DFT results

Crystal  Space group  Functional  Remark  Onset of direct absorption at 1 per μm [eV]  Computed onset above band gap [eV]  Onset of direct absorption at 10 per μm [eV]  Direct absorption at 589 nm [per μm]  Efficiency of an ideal solar cell 0.5 μm thick by direct absorption [%]
CoPdTeO6  P-31c  r²SCAN+U shifted to the HSE06 gap  -  3.01  0.09  3.15  0.00  4.4
BaHCl3  P21/c  r²SCAN+rVV10 shifted to the HSE06 gap  -  7.05  0.21  7.38  0.00  0.0
Nd2ONBr  P3m1, No. 156  r²SCAN shifted to the HSE06 gap  4f levels left out  3.65  0.29  4.17  0.00  0.8
K2Fe(SO4)2·2H2O  P-1, No. 2  r²SCAN+U shifted to the HSE06 gap  -  5.70  1.35  6.28  0.00  0.0
NaPaCl6  R-3, No. 148  r²SCAN+rVV10 shifted to the HSE06 gap  -  4.35  0.03  4.61  0.00  0.0
PbC4NH5S2  P-1  r²SCAN shifted to the HSE06 gap  -  3.15  0.22  3.29  0.00  2.8
C12H12N4S2  P21/c, No. 14  r²SCAN+rVV10 shifted to the HSE06 gap  -  3.92  0.12  4.52  0.00  0.1
Cs3Rb3MnCl8  R-3m, No. 166  r²SCAN+U+rVV10 shifted to the HSE06 gap  -  5.64  0.89  6.80  0.00  0.0
KBiCdBr6  P-31c, No. 163  r²SCAN shifted to the HSE06 gap + spin-orbit coupling  -  3.40  0.05  3.40  0.00  1.7
Na3ErBr6  C2, No. 5  r²SCAN+rVV10 shifted to the HSE06 gap  4f levels left out  5.95  0.19  6.12  0.00  0.0
Rb2CaCdBr6  P21/c, No. 14  r²SCAN+rVV10 shifted to the HSE06 gap  -  4.70  0.13  5.04  0.00  0.0
CaAl2SiN4  Pmn21, No. 31  r²SCAN shifted to the HSE06 gap  -  5.15  0.61  5.54  0.00  0.0
Ca4Mg4O(PO4)4F3  C2, No. 5  r²SCAN shifted to the HSE06 gap  -  3.48  0.01  9.36  0.00  1.3
Y3TaO7  P1  r²SCAN shifted to the HSE06 gap  -  5.17  0.06  5.83  0.00  0.0
RbO2H2F  P-421m, No. 113  r²SCAN shifted to the HSE06 gap  -  6.70  0.07  9.93  0.00  0.0
C6H9ClN4O5  P-1, No. 2  r²SCAN+rVV10 shifted to the HSE06 gap  -  4.46  0.04  5.23  0.00  0.0
KMgTiCl6  C2/c, No. 15  r²SCAN+U+rVV10 shifted to the HSE06 gap  -  4.65  1.88  4.79  0.00  1.5
FrCuVF6  Imma, No. 74  r²SCAN+U shifted to the HSE06 gap  -  2.80  0.02  2.82  0.00  6.1
Sr6Bi2Ga12O27  R3, No. 146  r²SCAN shifted to the HSE06 gap + spin-orbit coupling  -  4.41  0.24  4.81  0.00  0.0
NaMg2CoH8  P-3m1, No. 164  r²SCAN shifted to the HSE06 gap  -  3.87  0.85  4.99  0.00  0.1
monoclinic Fe2(SO4)3  -  r²SCAN+U shifted to the HSE06 gap  -  3.71  0.04  3.84  0.00  0.5
KNbO3  Amm2  r²SCAN shifted to the HSE06 gap  -  4.40  0.98  4.59  0.00  0.0
C14H10CdN6Zn  Cccm, No. 66  r²SCAN+rVV10 shifted to the HSE06 gap  -  5.26  0.06  5.58  0.00  0.0
NaAg2ScBr6  R3, No. 146  r²SCAN+rVV10 shifted to the HSE06 gap  -  3.61  0.04  3.73  0.00  0.8
HBO2  P21/c  r²SCAN+rVV10 shifted to the HSE06 gap  -  8.94  0.41  9.31  0.00  0.0
Pr6MoO12  R-3, No. 148  r²SCAN shifted to the HSE06 gap  4f levels left out  3.57  0.06  4.02  0.00  1.0
K2ZnGe2O6  C2221  r²SCAN shifted to the HSE06 gap  -  4.90  0.09  5.87  0.00  0.0
Na2MnU2(C2O4)6·4H2O  P-1, No. 2  r²SCAN+U shifted to the HSE06 gap  -  3.45  0.36  5.70  0.00  1.7
PbAl2(SeO3)4  P1  r²SCAN shifted to the HSE06 gap  -  5.35  0.08  5.61  0.00  0.0
Ca2MnO3  I4/mmm, No. 139  r²SCAN+U shifted to the HSE06 gap  -  4.64  0.72  5.14  0.00  0.0
RbLiCdS2  I-4m2  r²SCAN+rVV10 shifted to the HSE06 gap  -  3.16  0.10  4.02  0.00  3.2
Li3AlSiO5  Pna21, No. 33  r²SCAN shifted to the HSE06 gap  -  7.28  0.49  8.29  0.00  0.0